DFT results

Formula & Symmetry & Functional & Result \\
\hline
Ca3Ta2O8 & C2/c & r2SCAN & electron density of states mass 8.5 m_e; effective density of conduction states at 300 K 6.2e+20 per cm³; distance to the next conduction band 0.00 eV; hole mass 3.6 m_e; hole density of states mass 9.4 m_e; effective density of valence states at 300 K 7.3e+20 per cm³ \\
4H-tin(IV) selenide & - & r2SCAN+rVV10 & electron density of states mass 0.70 m_e; effective density of conduction states at 300 K 1.5e+19 per cm³; distance to the next conduction band 0.40 eV; hole mass 1.4 m_e; hole density of states mass 6.2 m_e; effective density of valence states at 300 K 3.9e+20 per cm³ \\
C$_{16}$H$_{10}$F$_{4}$O$_{2}$S$_{2}$ & No. 15 & r2SCAN+rVV10 & electron density of states mass 8.1 m_e; effective density of conduction states at 300 K 5.8e+20 per cm³; distance to the next conduction band 0.00 eV; hole mass 4.0 m_e; hole density of states mass 9.1 m_e; effective density of valence states at 300 K 6.8e+20 per cm³ \\
SrMgBiH & No. 129 & r2SCAN & electron density of states mass 0.56 m_e; effective density of conduction states at 300 K 1e+19 per cm³; distance to the next conduction band 0.00 eV; hole mass 0.39 m_e; hole density of states mass 0.54 m_e; effective density of valence states at 300 K 1e+19 per cm³ \\
francium rhodium chloride Fr₃RhCl₆ & C2/m, #12 & r2SCAN+rVV10 & electron density of states mass 2.8 m_e; effective density of conduction states at 300 K 1.2e+20 per cm³; distance to the next conduction band 0.05 eV; hole mass 17 m_e; hole density of states mass 23 m_e; effective density of valence states at 300 K 2.8e+21 per cm³ \\
Cd2SnCl8 & I-42m & r2SCAN+rVV10 & electron density of states mass 0.57 m_e; effective density of conduction states at 300 K 1.1e+19 per cm³; distance to the next conduction band 1.05 eV; hole mass 3.7 m_e; hole density of states mass 6.2 m_e; effective density of valence states at 300 K 3.9e+20 per cm³ \\
Ba$_{3}$CuPu$_{2}$O$_{9}$ & No. 12 & r2SCAN & electron density of states mass 14 m_e; effective density of conduction states at 300 K 1.3e+21 per cm³; distance to the next conduction band of its spin 0.04 eV; hole mass 6.3 m_e; hole density of states mass 5.5 m_e; effective density of valence states at 300 K 3.3e+20 per cm³ \\
Fr$_{5}$HF$_{4}$ & No. 87 & r2SCAN+rVV10 & electron density of states mass 0.63 m_e; effective density of conduction states at 300 K 1.2e+19 per cm³; distance to the next conduction band 0.93 eV; hole mass 1.5 m_e; hole density of states mass 6.4 m_e; effective density of valence states at 300 K 4e+20 per cm³ \\
Ag$_{3}$CuIn$_{4}$Te$_{8}$ & No. 81 & r2SCAN+rVV10 & electron density of states mass 0.063 m_e; effective density of conduction states at 300 K 3.9e+17 per cm³; distance to the next conduction band 0.95 eV; hole mass 0.55 m_e; hole density of states mass 0.98 m_e; effective density of valence states at 300 K 2.4e+19 per cm³ \\
C$_{26}$H$_{32}$N$_{4}$NiO$_{4}$P$_{2}$S$_{4}$ & No. 2 & r2SCAN+rVV10 & electron density of states mass 12 m_e; effective density of conduction states at 300 K 1e+21 per cm³; distance to the next conduction band of its spin 0.29 eV; distance to the conduction bottom of the other spin 0.68 eV; hole density of states mass 9.4 m_e; effective density of valence states at 300 K 7.2e+20 per cm³ \\
Ca$_{3}$Sn$_{2}$O$_{7}$ & No. 63 & r2SCAN & electron density of states mass 0.44 m_e; effective density of conduction states at 300 K 7.4e+18 per cm³; distance to the next conduction band 1.47 eV; hole mass 2.9 m_e; hole density of states mass 4.4 m_e; effective density of valence states at 300 K 2.3e+20 per cm³ \\
SrCa4Co2N4 & P4/ncc & r2SCAN & electron density of states mass 2.2 m_e; effective density of conduction states at 300 K 8.2e+19 per cm³; distance to the next conduction band of its spin 0.00 eV; hole density of states mass 20 m_e; effective density of valence states at 300 K 2.2e+21 per cm³; distance to the next valence band of its spin 0.00 eV \\
Mg$_{6}$Se$_{5}$S & No. 12 & r2SCAN & electron density of states mass 0.67 m_e; effective density of conduction states at 300 K 1.4e+19 per cm³; distance to the next conduction band 1.65 eV; hole mass 0.89 m_e; hole density of states mass 2.7 m_e; effective density of valence states at 300 K 1.1e+20 per cm³ \\
RbMnIBr$_{2}$ & No. 11 & r2SCAN+U+rVV10 & electron density of states mass 1.1 m_e; effective density of conduction states at 300 K 2.7e+19 per cm³; distance to the next conduction band of its spin 0.06 eV; hole mass 4.1 m_e; hole density of states mass 4.6 m_e; effective density of valence states at 300 K 2.5e+20 per cm³ \\
K$_{2}$[B(OH)$_{3}$](C$_{2}$O$_{4}$) & No. 62 & r2SCAN+rVV10 & electron density of states mass 3.1 m_e; effective density of conduction states at 300 K 1.4e+20 per cm³; distance to the next conduction band 0.00 eV; hole mass 21 m_e; hole density of states mass 19 m_e; effective density of valence states at 300 K 2e+21 per cm³ \\
AgRhO$_{2}$ & No. 194 & r2SCAN & electron density of states mass 1.7 m_e; effective density of conduction states at 300 K 5.4e+19 per cm³; distance to the next conduction band 0.97 eV; hole mass 2.6 m_e; hole density of states mass 12 m_e; effective density of valence states at 300 K 1.1e+21 per cm³ \\
RbCeAlS$_{4}$ & No. 11 & r2SCAN+rVV10 & electron density of states mass 24 m_e; effective density of conduction states at 300 K 3e+21 per cm³; distance to the next conduction band 0.00 eV; hole mass 0.67 m_e; hole density of states mass 1.4 m_e; effective density of valence states at 300 K 4.2e+19 per cm³ \\
CsLiIrF$_{6}$ & No. 149 & r2SCAN & electron density of states mass 14 m_e; effective density of conduction states at 300 K 1.3e+21 per cm³; distance to the next conduction band of its spin 2.78 eV; distance to the conduction bottom of the other spin 2.63 eV; hole mass 40 m_e; hole density of states mass 14 m_e \\
Fe$_{2}$SnCl$_{8}$ & No. 12 & r2SCAN+U+rVV10 & electron density of states mass 11 m_e; effective density of conduction states at 300 K 9e+20 per cm³; distance to the next conduction band of its spin 0.13 eV; hole mass 3.3 m_e; hole density of states mass 4.3 m_e; effective density of valence states at 300 K 2.2e+20 per cm³ \\
Fe$_{13}$Ti$_{7}$O$_{30}$ & No. 1 & r2SCAN+U & electron density of states mass 4.4 m_e; effective density of conduction states at 300 K 2.3e+20 per cm³; distance to the next conduction band of its spin 0.07 eV; distance to the conduction bottom of the other spin 0.19 eV; hole mass 44 m_e; hole density of states mass 13 m_e \\
Mg(ClO$_{4}$)$_{2}$·4H$_{2}$O & No. 12 & r2SCAN+rVV10 & electron density of states mass 0.57 m_e; effective density of conduction states at 300 K 1.1e+19 per cm³; distance to the next conduction band 1.49 eV; hole mass 6.2 m_e; hole density of states mass 5.6 m_e; effective density of valence states at 300 K 3.4e+20 per cm³ \\
Tb$_{7}$PtI$_{12}$ & No. 148 & r2SCAN+rVV10 & electron density of states mass 0.82 m_e; effective density of conduction states at 300 K 1.9e+19 per cm³; distance to the next conduction band of its spin 0.10 eV; hole mass 5.5 m_e; hole density of states mass 4.5 m_e; effective density of valence states at 300 K 2.4e+20 per cm³ \\
Fr$_{2}$NaGdCl$_{6}$ & No. 225 & r2SCAN+rVV10 & electron density of states mass 26 m_e; effective density of conduction states at 300 K 3.3e+21 per cm³; distance to the next conduction band of its spin 0.06 eV; distance to the conduction bottom of the other spin 1.01 eV; hole mass 2.6 m_e; hole density of states mass 9.6 m_e \\
RbNaAt2 & R-3m & r2SCAN+rVV10 & electron density of states mass 0.24 m_e; effective density of conduction states at 300 K 3e+18 per cm³; distance to the next conduction band 1.72 eV; hole mass 2.3 m_e; hole density of states mass 4.2 m_e; effective density of valence states at 300 K 2.1e+20 per cm³ \\
SrGeN$_{2}$ & No. 15 & r2SCAN & electron density of states mass 0.54 m_e; effective density of conduction states at 300 K 9.9e+18 per cm³; distance to the next conduction band 0.29 eV; hole mass 3.3 m_e; hole density of states mass 9.4 m_e; effective density of valence states at 300 K 7.3e+20 per cm³ \\
Ca$_{3}$SnS$_{4}$ & No. 123 & r2SCAN & electron density of states mass 0.58 m_e; effective density of conduction states at 300 K 1.1e+19 per cm³; distance to the next conduction band 0.88 eV; hole mass 0.12 m_e; hole density of states mass 0.54 m_e; effective density of valence states at 300 K 9.9e+18 per cm³ \\
BaPdIrO$_{6}$ & No. 149 & r2SCAN & electron density of states mass 14 m_e; effective density of conduction states at 300 K 1.4e+21 per cm³; distance to the next conduction band of its spin 0.28 eV; hole mass 5.2 m_e; hole density of states mass 9.1 m_e; effective density of valence states at 300 K 6.9e+20 per cm³ \\
La$_{2}$ZnPtO$_{6}$ & No. 12 & r2SCAN & electron density of states mass 1.7 m_e; effective density of conduction states at 300 K 5.4e+19 per cm³; distance to the next conduction band 1.17 eV; hole mass 1.9 m_e; hole density of states mass 1.9 m_e; effective density of valence states at 300 K 6.7e+19 per cm³ \\
K$_{2}$Mn$_{3}$(SO$_{4}$)$_{3}$(OH)$_{2}$·2H$_{2}$O & No. 36 & r2SCAN+U & electron density of states mass 0.34 m_e; effective density of conduction states at 300 K 5e+18 per cm³; distance to the next conduction band of its spin 0.98 eV; distance to the conduction bottom of the other spin 0.12 eV; hole mass 26 m_e; hole density of states mass 11 m_e \\
BaAg$_{6}$F$_{12}$ & No. 166 & r2SCAN & electron density of states mass 3.8 m_e; effective density of conduction states at 300 K 1.9e+20 per cm³; distance to the next conduction band of its spin 0.62 eV; hole mass 0.97 m_e; hole density of states mass 5.4 m_e; effective density of valence states at 300 K 3.2e+20 per cm³ \\
H$_{2}$Te$_{2}$O$_{3}$F$_{4}$ & No. 43 & r2SCAN+rVV10 & electron density of states mass 7.7 m_e; effective density of conduction states at 300 K 5.3e+20 per cm³; distance to the next conduction band 0.12 eV; hole mass 5.9 m_e; hole density of states mass 10 m_e; effective density of valence states at 300 K 8.3e+20 per cm³ \\
LiErO2 & I41/amd & r2SCAN & electron density of states mass 0.47 m_e; effective density of conduction states at 300 K 8.1e+18 per cm³; distance to the next conduction band 0.43 eV; hole mass 0.90 m_e; hole density of states mass 6.9 m_e; effective density of valence states at 300 K 4.5e+20 per cm³ \\